Simulation summary

P-4m2 InGaP2(100) [zincblende (110)] on F-43m InP(110) by r2SCAN+rVV10 with HSE06 band edges (remark: not checked against measurements) => valence band offset E_v(InGaP₂) − E_v(InP) 0.00 eV, conduction band offset E_c(InGaP₂) − E_c(InP) 0.40 eV
Fm-3m Rb2S(110) on F-43m GaAs(110) by r2SCAN+rVV10 with HSE06 band edges => valence band offset E_v(Rb₂S) − E_v(GaAs) -1.78 eV, conduction band offset E_c(Rb₂S) − E_c(GaAs) -0.124 eV
anti-K2NiF4-type Ca₄Bi₂O (001)/tetragonal SnO₂ (100) stack by r2SCAN+rVV10 with HSE06 band edges => valence band offset E_v(Ca₄Bi₂O) − E_v(SnO₂) 3.39 eV, conduction band offset E_c(Ca₄Bi₂O) − E_c(SnO₂) 1.46 eV
cotunnite-type BaH₂ (001)/hexagonal CdS (101̄0) stack by r2SCAN+rVV10 with HSE06 band edges => valence band offset E_v(BaH₂) − E_v(CdS) 0.372 eV, conduction band offset E_c(BaH₂) − E_c(CdS) 2.06 eV
chalcopyrite MgGeAs₂ (001)/orthorhombic Sr₂In₂O₅ (100) stack by r2SCAN+rVV10 with HSE06 band edges => valence band offset E_v(MgGeAs₂) − E_v(Sr₂In₂O₅) 1.37 eV, conduction band offset E_c(MgGeAs₂) − E_c(Sr₂In₂O₅) 0.590 eV
P-4m2 InGaSb2(100) [zincblende (110)] on I4/mmm Na2HgO2(001) by r2SCAN+rVV10 with HSE06 band edges => valence band offset E_v(InGaSb₂) − E_v(Na₂HgO₂) 0.482 eV, conduction band offset E_c(InGaSb₂) − E_c(Na₂HgO₂) -2.20 eV
F-43m CdSe(110) on Cc Cu2SiSe3(010) by r2SCAN+rVV10 with HSE06 band edges => valence band offset E_v(CdSe) − E_v(Cu₂SiSe₃) -0.95 eV, conduction band offset E_c(CdSe) − E_c(Cu₂SiSe₃) -0.98 eV
rhombohedral CdCl₂ (0001)/cubic CaF₂ (111) stack by r2SCAN+rVV10 with HSE06 band edges => valence band offset E_v(CdCl₂) − E_v(CaF₂) 0.699 eV, conduction band offset E_c(CdCl₂) − E_c(CaF₂) -3.93 eV
monoclinic Al₂O₃ (100)/tetragonal CuGaTe₂ (103) stack by r2SCAN+rVV10 with HSE06 band edges => valence band offset E_v(Al₂O₃) − E_v(CuGaTe₂) -3.13 eV, conduction band offset E_c(Al₂O₃) − E_c(CuGaTe₂) 2.31 eV
P63mc MgTe(10-10) on P-3m1 SrMg2N2(10-11) by r2SCAN+rVV10 with HSE06 band edges => valence band offset E_v(MgTe) − E_v(SrMg₂N₂) -1.01 eV, conduction band offset E_c(MgTe) − E_c(SrMg₂N₂) -0.84 eV
rhombohedral Ga₂O₃ (0001)/SiO₂ (101) (P4₁2₁2) stack by r2SCAN+rVV10 with HSE06 band edges => valence band offset E_v(Ga₂O₃) − E_v(SiO₂) 0.86 eV, conduction band offset E_c(Ga₂O₃) − E_c(SiO₂) -2.06 eV; vs experiment: the interface of Ga2O3 with SiO2 (amorphous): valence band offset = 1 eV (Ga2O3's edge is the higher, film, PECVD SiO2); the interface of SiO2 with Ga2O3 (β): conduction band offset = 3.63 eV (SiO2's edge is the higher, SiO2 by plasma-enhanced ALD, XPS)
monoclinic B₄C (010)/trigonal Nd₂O₂S (011̄1) stack by r2SCAN+rVV10 with HSE06 band edges (remark: 4f levels left out) => valence band offset E_v(B₄C) − E_v(Nd₂O₂S) 1.39 eV, conduction band offset E_c(B₄C) − E_c(Nd₂O₂S) 1.28 eV